Formula & Symmetry & Theory & Result \\
\hline
SrRhSb2 & Cmcm & r²SCAN+rVV10 & Sr-site V_zz 1.32 ×10²¹ V/m²; asymmetry parameter η of the Sr EFG tensor 0.13; unsigned quadrupole coupling constant (QCC) of Sr 9.76 MHz; highest zero-field quadrupole resonance frequency of the Sr nuclei 1.63 MHz; Rh-site V_zz -3.58 ×10²¹ V/m²; asymmetry parameter η of the Rh EFG tensor 0.20 \\
Ca3Ag4Au4 & Immm & r2SCAN meta-GGA & Ag-site V_zz 1.22 ×10²¹ V/m²; asymmetry parameter η of the Ag EFG tensor 0.48 \\
copper magnesium zinc oxide CuMg14ZnO16 & Pmmm, No. 47 & r²SCAN+U & Cu-site V_zz 22.2 ×10²¹ V/m²; asymmetry parameter η of the Cu EFG tensor 0.94; unsigned quadrupole coupling constant (QCC) of Cu 118 MHz; highest zero-field quadrupole resonance frequency of the Cu nuclei 67.0 MHz; Zn-site V_zz 2.71 ×10²¹ V/m²; asymmetry parameter η of the Zn EFG tensor 0.66 \\
PtAg6Au8 intermetallic & R-3, No. 148 & r2SCAN meta-GGA & Ag-site V_zz -4.59 ×10²¹ V/m²; asymmetry parameter η of the Ag EFG tensor 0.45 \\
Ag4Zn intermetallic & I4/m, No. 87 & r2SCAN meta-GGA & Ag-site V_zz 1.08 ×10²¹ V/m²; asymmetry parameter η of the Ag EFG tensor 0.82; Zn-site V_zz 0.28 ×10²¹ V/m²; asymmetry parameter η of the Zn EFG tensor 0.00; unsigned quadrupole coupling constant (QCC) of Zn 0.823 MHz; highest zero-field quadrupole resonance frequency of the Zn nuclei 0.247 MHz \\
RbHIBr & Pm, No. 6 & r²SCAN+rVV10 & Rb-site V_zz -0.90 ×10²¹ V/m²; asymmetry parameter η of the Rb EFG tensor 0.68; unsigned quadrupole coupling constant (QCC) of Rb 2.89 MHz; highest zero-field quadrupole resonance frequency of the Rb nuclei 1.55 MHz; H-site V_zz 0.54 ×10²¹ V/m²; asymmetry parameter η of the H EFG tensor 0.00 \\
C8H18N8O4S2 & P2_1/c, No. 14 & r²SCAN+rVV10 & S-site V_zz 21.0 ×10²¹ V/m²; asymmetry parameter η of the S EFG tensor 0.60; unsigned quadrupole coupling constant (QCC) of S 35.2 MHz; highest zero-field quadrupole resonance frequency of the S nuclei 18.6 MHz \\
Ni5GeSe2 & I4/mmm, No. 139 & r²SCAN+rVV10 & Ge-site V_zz -1.59 ×10²¹ V/m²; asymmetry parameter η of the Ge EFG tensor 0.00; unsigned quadrupole coupling constant (QCC) of Ge 7.51 MHz; highest zero-field quadrupole resonance frequency of the Ge nuclei 1.25 MHz; Se-site V_zz -2.87 ×10²¹ V/m²; asymmetry parameter η of the Se EFG tensor 0.00 \\